First-principles data

Hf2Au2Zn15 (space group R-3m)
functional: DFT (r2SCAN)
field gradient's asymmetry (Hf): 0.00

Sc4PdCu2Ag (space group R-3m)
functional: DFT (r2SCAN)
field gradient's asymmetry (Ag): 0.00

Ca3Ir7B2 (space group R-3m)
functional: DFT (r2SCAN)
field gradient's asymmetry (B): 0.00
quadrupole coupling size (B): 0.644 MHz
highest NQR line (B): 0.322 MHz

Sr2AlIrO6 (space group Fm-3m)
functional: DFT (r2SCAN)
field gradient's asymmetry (O): 0.01
quadrupole coupling size (O): 5.87 MHz
highest NQR line (O): 1.76 MHz